* Li$_{2}$(N$_{2}$H$_{4}$)(BH$_{4}$)$_{2}$ in P2$_{1}$2$_{1}$2$_{1}$: r2SCAN+rVV10 average Bader charge of Li 0.90 e, average Bader charge of B 1.78 e, average Bader charge of N -0.83 e, average Bader charge of H -0.31 e
* copper chromium diselenide in R3m: r2SCAN meta-GGA average Bader charge of Cu 0.44 e, average Bader charge of Cr 1.24 e, average Bader charge of Se -0.84 e
* Ti$_{6}$ZnIn in Pm$\bar{3}$: r2SCAN meta-GGA average Bader charge of Ti 0.57 e, average Bader charge of Zn -1.64 e, average Bader charge of In -1.75 e
* Mn$_{2}$NiAuN in P4/mmm: r2SCAN meta-GGA average Bader charge of Mn 1.10 e, average Bader charge of Ni 0.38 e, average Bader charge of Au -1.07 e, average Bader charge of N -1.51 e
* U$_{3}$Ni$_{4}$P$_{4}$ in Immm: r2SCAN meta-GGA average Bader charge of U 1.57 e, average Bader charge of Ni -0.24 e, average Bader charge of P -0.94 e
* SrAgCuSe2 in C2/m: r2SCAN meta-GGA average Bader charge of Ag 0.28 e, average Bader charge of Sr 1.50 e, average Bader charge of Cu 0.26 e, average Bader charge of Se -1.02 e
* Y$_{2}$MgMnC in P4/mmm: r2SCAN meta-GGA average Bader charge of Y 1.44 e, average Bader charge of Mg -0.56 e, average Bader charge of Mn -0.27 e, average Bader charge of C -2.05 e
* HfAsH in P-6m2: r2SCAN meta-GGA average Bader charge of Hf 1.88 e, average Bader charge of As -1.31 e, average Bader charge of H -0.56 e